Computed values

According to r²SCAN, Cr$_{4}$Ni (#69) has a conventional cell volume of 222.5 Å³ and a number of formula units Z of 4.